Computed values

DFT-r2SCAN run on orthorhombic Ru2Sr3Ge7 (Cmmm, no. 65) finished: interband ε2 (3 eV) = 11, interband ε2 (5 eV) = 7.3
DFT-r2SCAN run on orthorhombic CuSrGe2 (Cmcm, no. 63) finished: interband ε2 (3 eV) = 12, interband ε2 (5 eV) = 7.2
DFT-r2SCAN run on monoclinic Ga2RhY2 (C2/m, no. 12) finished: interband ε2 (3 eV) = 8.9, interband ε2 (5 eV) = 7.4
DFT-r2SCAN run on Mn3FeN (Pm-3m) finished: interband ε2 (3 eV) = 13, interband ε2 (5 eV) = 7.1
DFT-r2SCAN run on tetragonal IrNiLaGe2 (P4/nmm, no. 129) finished: interband ε2 (0.5 eV) = 45, interband ε2 (0.75 eV) = 44, interband ε2 (1 eV) = 26, interband ε2 (1.25 eV) = 19, interband ε2 (1.5 eV) = 16, interband ε2 (2 eV) = 18
DFT-r2SCAN run on tetragonal Cu2RuTa (I4/mmm, no. 139) finished: interband ε2 (0.5 eV) = 21, interband ε2 (0.75 eV) = 18, interband ε2 (1 eV) = 26, interband ε2 (1.25 eV) = 32, interband ε2 (1.5 eV) = 29, interband ε2 (2 eV) = 29
DFT-r2SCAN run on orthorhombic MoV2B4 (Immm, no. 71) finished: interband ε2 (0.5 eV) = 81, interband ε2 (0.75 eV) = 54, interband ε2 (1 eV) = 36, interband ε2 (1.25 eV) = 31, interband ε2 (1.5 eV) = 27, interband ε2 (2 eV) = 19
DFT-r2SCAN run on hexagonal Sn2RuHf6 (P-62m, no. 189) finished: interband ε2 (0.5 eV) = 45, interband ε2 (0.75 eV) = 32, interband ε2 (1 eV) = 28, interband ε2 (1.25 eV) = 24, interband ε2 (1.5 eV) = 20, interband ε2 (2 eV) = 19
DFT-r2SCAN run on rhombohedral In2Zn2LaCa2 (R-3m, no. 166) finished: interband ε2 (0.5 eV) = 29, interband ε2 (0.75 eV) = 31, interband ε2 (1 eV) = 27, interband ε2 (1.25 eV) = 29, interband ε2 (1.5 eV) = 27, interband ε2 (2 eV) = 16
DFT-r2SCAN run on tetragonal Ga2PdRhSr (I-4m2, no. 119) finished: interband ε2 (0.5 eV) = 28, interband ε2 (0.75 eV) = 32, interband ε2 (1 eV) = 31, interband ε2 (1.25 eV) = 21, interband ε2 (1.5 eV) = 23, interband ε2 (2 eV) = 19
DFT-r2SCAN run on Ti6Ga2As (P-62m) finished: interband ε2 (0.5 eV) = 51, interband ε2 (0.75 eV) = 26, interband ε2 (1 eV) = 40, interband ε2 (1.25 eV) = 27, interband ε2 (1.5 eV) = 33, interband ε2 (2 eV) = 16
DFT-r2SCAN run on orthorhombic Ga6Cu6Ca (Immm, no. 71) finished: interband ε2 (3 eV) = 14, interband ε2 (5 eV) = 7.0